With r2SCAN+rVV10, we obtain for CaYAsSe in R3m (600 K) a median free path (heat carriers) of 16 nm, a median speed (heat carriers) of 2.2 km/s and a median lifetime (heat carriers) of 7.2 ps. With r2SCAN with HSE06 band edges, we obtain for the O self-interstitial in α-AgI3O8 a zero phonon line (electron capture at charge -1) of 2.17 eV, an emission peak if radiative (electron capture at charge -1) of 1.55 eV and an emission width at 300 K (electron capture at charge -1) of 0.50 eV. Calculations on Fr3TlAs in Cmcm with r2SCAN+rVV10 yield an electrons per atom (filled shells, Tl 6s) of 1.6, a band centre from the Fermi level (filled shells, Tl 6s) of -6.21 eV, an electrons per atom (filled shells, Tl 6p) of 1.9, an electrons per atom (filled shells, As 4s) of 1.8, a band centre from the Fermi level (filled shells, As 4s) of -9.68 eV and an electrons per atom (filled shells, As 4p) of 4.4. Calculations on Bi2Te2S(0001) on a Cs2HgO2(001) substrate with r2SCAN+rVV10 yield a work of separation of 0.22 J/m² and a shortest distance across of 3.82 Å. Calculations on MoAl12 in Im-3 with r²SCAN (remark: without LO-TO splitting) yield a highest zone-center phonon frequency of 380 cm-1. Calculations on a missing Sr atom in Sr7GeN6 in Pbcn (Wyckoff position 8d at (0.04, 0.24, 0.52)) with r2SCAN with HSE06 band edges yield a zero phonon line (electron capture at charge -1) of 1.15 eV, a relaxation energy (electron capture at charge -1) of 0.37 eV, a mean phonon energy (electron capture at charge -1) of 45 meV, a lower bound on the Huang Rhys factor (electron capture at charge -1) of 8.3, a classical barrier to nonradiative capture (electron capture at charge -1) of 0.40 eV and an emission peak if radiative (electron capture at charge -1) of 0.77 eV. Calculations on Mn2NiAl in I-4m2 with r²SCAN yield a unscreened plasma energy of free electrons of 2.49 eV, a lowest plasmon of 17.69 eV, a sunlight absorbed by an opaque piece of 46 %, a daylight through a 10 nm film of 22 %, a width of hyperbolic range of 0.00 eV and a mean interband ε2 from 800 to 2500 nm of 31. Calculations on CsPb(CO3)2 in C2/c with r²SCAN yield a nearest neighbours (C–O) of 1.27 Å, a nearest neighbours (Pb–O) of 2.36 Å and a nearest neighbours (Cs–O) of 3.04 Å.